DFT results

cubic potassium cobalt trifluoride, calculated at 300 K; r²SCAN+U; cutoff frequency for 50% of the phonon heat transport in 100 nm grains: 116 cm^-1; cutoff frequency for 90% of the phonon heat transport in 100 nm grains: 333 cm^-1
Ta₂La₃N₆ (I4/mmm); DFT (r2SCAN); net magnetization: 0.00 μB per atom
CoZr₃N (Cmcm); DFT (r2SCAN); shear modulus μ: 88.8 GPa; elastic modulus: 225 GPa; Poisson's ratio (μ): 0.26; theoretical density: 7.12 g cm⁻³; K: 159 GPa; universal anisotropy: 0.16
CuAgCsCl₄ (P2₁/m); r²SCAN+U+rVV10; Cs 5p PDOS per atom integrated over occupied states: 6.0; centre of gravity of the occupied Cs 5p states with respect to the top of the valence band: -6.88 eV; Ag 4d PDOS per atom integrated over occupied states: 9.8; centre of gravity of the occupied Ag 4d states with respect to the top of the valence band: -2.20 eV; Cu 3d PDOS per atom integrated over occupied states: 9.4; centre of gravity of the occupied Cu 3d states with respect to the top of the valence band: -3.67 eV
AgLaO₂ (P6₃/mmc); DFT-PBEsol; computed bandgap: 2.98 eV
BiInHf₆ (Pm-3), cell parameters taken from Ti₆InBi; DFT-PBEsol; ν_H: 0.360; v_L (polycrystal): 4.487 km/s; isotropic aggregate V_S: 2.096 km/s; elastic-constant Debye temperature T_D: 269.7 K
TiZr₃Sr₄O₁₂ (P-1), Sr monovacancy (V_Sr), Wyckoff position 2i (0.0, 0.48, 0.74), at the chemical potential limit that most favours the defect; r²SCAN with HSE06 band edges (remark: further charges may be stable); formation energy for E_F in the middle of the band gap: 1.23 eV
Ni₂YLa (Pmc2₁); DFT (r2SCAN); plasma frequency: 2.76 eV; rms band velocity at the Fermi level: 3.11 ×10⁵ m/s; product of electrical resistivity ρ and carrier mean free path λ: 21.3 ×10⁻¹⁶ Ω m²; smallest principal plasma frequency: 2.35 eV; ħω_p (max): 2.96 eV; best-axis ρλ: 18.4 ×10⁻¹⁶ Ω m²
CoTiB₃ (Cmcm), (010) surface plane, top layer Co, then B; DFT (r2SCAN); surface energy γ: 2.85 J m-2
AuAsTe (Ima2); r²SCAN+rVV10; ħω_p (intraband, unscreened): 4.24 eV; lowest unscreened intraband plasma energy over electric-field directions: 2.36 eV; lowest plasmon energy: 17.21 eV; solar absorptivity of the opaque material: 47 %; bandwidth of hyperbolic dispersion: 0.00 eV
Sr2GeI2 (P21/m), (001) surface; r²SCAN+rVV10; VBM depth below vacuum: 3.57 eV
In₂Zn₅Ba₃O₁₁ (F-43m), calculated at 300 K; DFT (r2SCAN); 3rd-order/2nd-order force ratio in percent for thermal displacements with classical statistics: 20; percent 4-phonon contribution to τ⁻¹ of heat-carrying phonons: 5; percentage of κ_lat carried by phonon coherences: 17